Calculated properties

Ta2K3AsS11 [Cc]; optB86b-vdW; unit cell volume 1649 Å³; number of atoms in the cell 68